First-principles data

| crystal | symmetry | functional | lowest zone-centre optic mode frequency (negative when imaginary) [cm-1] |
|---|---|---|---|
| Mn2CuAs2O8 | P-1 | MACE-MPA-0 (machine-learned potential) | 92.72 |